Calculated properties

Ir2GeSi (space group Pmn21) | r2SCAN | (ρλ)_max (worst transport axis) 24.8 ×10⁻¹⁶ Ω m²
Mo<sub>6</sub>VTi (space group #123) | r2SCAN | (ρλ)_max (worst transport axis) 8.23 ×10⁻¹⁶ Ω m²
AuRu<sub>2</sub>Y<sub>4</sub> (space group #166) | r2SCAN | (ρλ)_max (worst transport axis) 23.8 ×10⁻¹⁶ Ω m²
PdRh<sub>3</sub>Sr<sub>2</sub>Ge<sub>4</sub> (space group #115) | r2SCAN | (ρλ)_max (worst transport axis) 37.9 ×10⁻¹⁶ Ω m²
CaPd2Sb2 (space group I4/mmm) | r2SCAN | (ρλ)_max (worst transport axis) 18.7 ×10⁻¹⁶ Ω m²
La2Pd4As3Te (space group P-4m2) | r2SCAN | (ρλ)_max (worst transport axis) 24.9 ×10⁻¹⁶ Ω m²
Al<sub>4</sub>Ga<sub>4</sub>Zn (space group #139) | r2SCAN | (ρλ)_max (worst transport axis) 6.57 ×10⁻¹⁶ Ω m²
Mg<sub>2</sub>YSb<sub>2</sub> (space group #164) | r2SCAN+rVV10 | (ρλ)_max (worst transport axis) 374 ×10⁻¹⁶ Ω m²